| Compound | Space group | Functional | Result |
|---|---|---|---|
| Ba₃SrO₄ | #221 | DFT-HSE06 | volume of the conventional unit cell 162.0 Å³; number of formula units Z 1 |
| TlSeO₃F | #2 | r2SCAN+rVV10 | unit cell volume (12 atoms) 202.4 Å³; volume per atom 16.87 Å³ |
| Cu₅MgCl₁₂ | #12 | r2SCAN+U+rVV10 | volume of the conventional unit cell 761.8 Å³; number of atoms in the cell 36 |
| CsAsSe2 | P21/c | DFT-r2SCAN | volume of the conventional unit cell (Z = 4) 551.7 Å³ |
| In2Ga2P3F3 | R3 | PET-MAD-S 1.6 (machine-learned potential) | unit cell volume (hexagonal axes, 30 atoms) 615.8 Å³ |
| SrAg₄ | #139 | DFT-r2SCAN | cell volume V (10 atoms) 231.1 Å³; volume per atom 23.11 Å³ |
| BaAl₂S₄ | #66 | DFT-r2SCAN | unit-cell volume (28 atoms) 722.7 Å³ |
| Ag₂CrVSe₄ | #8 | r2SCAN+rVV10 | conventional cell volume (Z = 4) 665.0 Å³ |
| AuThNTe | #129 | DFT-r2SCAN | unit cell volume 175.8 Å³; number of atoms in the cell 8 |
| MgAl₂S₄ | #82 | DFT-PBEsol | volume of the unit cell (14 atoms) 303.6 Å³; volume per atom 21.69 Å³ |
| Ca13In14 | C2/m | DFT-r2SCAN | volume of the conventional unit cell (Z = 2) 1570 Å³; volume per atom 29.07 Å³ |
| half-Heusler HfRhAs | F-43m | DFT-r2SCAN | volume of the conventional unit cell (12 atoms) 220.8 Å³ |
| Bi₃Te₂Se₂ | #12 | DFT-PBEsol | conventional cell volume 451.9 Å³; number of formula units Z 2 |
| Nb₂Co₁₂P₇ | #174 | DFT-PBE | unit-cell volume (21 atoms) 239.4 Å³ |
| Ta5Nb3O12 | P1 | DFT-PBEsol | unit cell volume 269.4 Å³; number of atoms in the cell 20; volume per atom 13.47 Å³ |
| CaY₂Te₄ | #10 | DFT-r2SCAN | unit cell volume 244.2 Å³; number of formula units Z 1 |
| AsSb3Se4Te2 | Pm | DFT (LDA) | volume of the unit cell 262.3 Å³; number of formula units Z 1 |
| Ge₂SnSi₃N₈ | #8 | PET-OMat-S (machine-learned potential) | unit cell volume 276.1 Å³; number of formula units Z 2 |
| orthorhombic PtSi | #62 | OFR2 | cell volume V 119.9 Å³; number of formula units Z 4 |
| delta′-LiAl₃ | #221 | DFT-PBEsol | volume of the conventional unit cell 64.07 Å³; number of atoms in the cell 4 |
| BiNbO4 | Cmmm | PET-OMat-S (machine-learned potential) | conventional cell volume (Z = 2) 175.8 Å³ |
| MgZnO₂ | #166 | DFT-PBEsol | cell volume V (hexagonal axes) 114.3 Å³; number of formula units Z 3; volume per atom 9.526 Å³ |
| WSBr | #216 | r2SCAN+rVV10 | volume of the conventional unit cell 984.0 Å³; number of atoms in the cell 48 |
| MgSr | #221 | PET-OMAD-S (machine-learned potential) | unit cell volume 70.14 Å³; number of formula units Z 1 |